crystal & space group & system & functional & remark & result \\
\hline
WTiSi3C5 & #156 & - & SCAN+rVV10 & - & formation energy 0.01 eV/atom \\
NbMoWReSe8 & #25 & - & rVV10 & - & density of states within about 0.4 eV of the Fermi level 0.473 states/eV per atom \\
C6H12CuN2O8 & #43 & - & r2SCAN+rVV10 & - & elastic constant (C44) 9.2 GPa; elastic constant (C55) 10.4 GPa; elastic constant (C66) 12.5 GPa \\
Ta2Rh9Cu & #123 & - & r²SCAN & - & formation energy -0.41 eV/atom \\
NaLuS2 & #166 & - & r²SCAN & - & hole mass (in the ab plane) 0.60 m_e; hole mass (along c) 4.5 m_e \\
Ta3VRu2 & #65 & - & r²SCAN & - & states at Fermi level with spin-orbit coupling 0.45 per eV per atom; cohesive energy with spin-orbit coupling 6.96 eV/atom \\
Ag2Zn3 & #166 & - & r²SCAN & - & colour CIELAB (L*) 90; colour CIELAB (a*) 2; colour CIELAB (b*) -1; colour CIELAB (C*) 2 \\
amorphous (In2O3)0.504(ZnO)0.496 & - & - & r2SCAN+rVV10 & a learned potential made the glass; this method failed its lab check; its conductivities tend to be low & Allen-Feldman thermal conductivity (600 K) 0.861 W/(m K) \\
MgNiP & #189 & - & r²SCAN & - & quadrupole coupling size (Ni) 5.65 MHz; highest NQR line (Ni) 2.96 MHz \\
ordered Mg0.75Cd0.25Se & #215 & holes & r2SCAN + SOC & - & Seebeck coefficient at 900 K (doping 1e+18 per cm³) 758 μV/K; Seebeck coefficient at 900 K (doping 1e+19 per cm³) 560 μV/K; Seebeck coefficient at 900 K (doping 1e+20 per cm³) 364 μV/K; Seebeck coefficient at 900 K (doping 1e+21 per cm³) 183 μV/K \\
Ruddlesden–Popper K2La2Ti3O10 & - & electrons & r2SCAN + SOC & - & highest power factor over relaxation time (300 K) 3.9 ×10¹⁰ W/(m K² s); highest power factor over relaxation time (600 K) 8.7 ×10¹⁰ W/(m K² s); highest power factor over relaxation time (900 K) 15 ×10¹⁰ W/(m K² s) \\
AgCuAl2Te4 & #121 & electrons & HSE06 + SOC & - & Seebeck coefficient at 600 K (doping 1e+18 per cm³) -446 μV/K; Seebeck coefficient at 600 K (doping 1e+19 per cm³) -266 μV/K; Seebeck coefficient at 600 K (doping 1e+20 per cm³) -127 μV/K \\
P41212 Ti5Si4(100) on P-6m2 WC(10-10) & - & - & r2SCAN+rVV10 & - & work of separation 4.27 J/m²; shortest distance across 1.85 Å; contact potential -1.61 eV \\
Ti6IrPd5 & Immm & 193Ir Mössbauer spectrum & r²SCAN & - & isomer shift against Ir metal (Ir) 1.62 mm/s \\
Sr2Pt2Sn & #15 & - & HISS & - & density of states within about 0.2 eV of the Fermi level 0.402 states/eV per atom \\
Au3Ag2(110) surface & #139 & d_slab = 4.0 Å & r2SCAN+SOC & - & density of states within about 0.2 eV of the Fermi level 0.233 states/eV per atom \\